crystal, symmetry, method, remark, result
ZnO (zinc oxide), "P4_2/mnm, no. 136", vdW-DF, -, volume of the unit cell (8 atoms) 107.2 Å³
Pm16TeSe7O48, "P-1, no. 2", r²SCAN, -, unit cell volume (72 atoms) 946.8 Å³
Au3Ag4, Immm, EAM (force field), -, volume of the conventional unit cell 234.8 Å³; number of atoms in the cell 14
fcc magnesium, -, PBEsol, -, volume of the conventional unit cell (4 atoms) 90.61 Å³
Ge2Te, P-3m1, r²SCAN+rVV10, -, unit cell volume 328.8 Å³; number of formula units Z 4; volume per atom 27.40 Å³
CsRbCu4As2, "Pmm2, no. 25", WC, -, unit cell volume 184.5 Å³; number of formula units Z 1
C14H14I2N2O2Pt, "P2_1/c, no. 14", r²SCAN+rVV10, -, volume of the unit cell 804.3 Å³; number of formula units Z 2
zinc-blende ZnS, "F-43m, no. 216", r²SCAN-L, -, cell volume V (8 atoms) 157.4 Å³
In3Ga5Al2As10, "Pm, no. 6", PBE, -, unit cell volume (20 atoms) 508.5 Å³
HfWC, "P3m1, no. 156", SevenNet-l3i5 (machine-learned potential), -, unit cell volume 42.49 Å³; number of atoms in the cell 3
Rb4WRe2O12, C2, r²SCAN, -, unit cell volume (152 atoms) 3171 Å³; volume per atom 20.86 Å³
Sc2GaN3, P3m1, PBEsol, -, conventional cell volume 79.56 Å³; number of formula units Z 1; volume per atom 13.26 Å³
Nb2Pb4C3Ge3, "P3m1, no. 156", PET-MAD-S 1.6 (machine-learned potential), doubtful: it relaxed to a cell whose proportions differ from the given one's by over 8%, unit cell volume 269.0 Å³; number of atoms in the cell 12; volume per atom 22.42 Å³
YAlGe, "Cmcm, no. 63", HSE06, -, unit cell volume 269.4 Å³; number of formula units Z 4
wurtzite silicon carbide, -, PBEsol, -, cell volume (Z = 2) 41.58 Å³; volume per atom 10.40 Å³
GeSi3, P-6m2, r²SCAN-L, -, conventional cell volume 165.1 Å³; number of atoms in the cell 8